DFT results

Formula & Space group & Method & Remark & Result \\
\hline
titanium(III) nitride (TiN) & - & r2SCAN+D3 & the same as without the splitting, since it is a metal in r²SCAN+D3 & highest Γ-point phonon frequency including LO-TO splitting 537 cm⁻¹ \\
PuCoCsCl₆ & C2 & r2SCAN+U & - & E_form -1.95 eV/atom \\